Computed values

Within r2SCAN, Sr$_{2}$Pd$_{3}$ZnGe$_{4}$ [P$\bar{4}$m2] (-1% uniaxial strain along [001]) is found to have a density of states within about 0.2 eV of the Fermi level of 0.411 states/eV per atom, an energy relative to the unstrained cell of 0.311 meV/atom and a uniaxial stress, positive in tension of -0.745 GPa.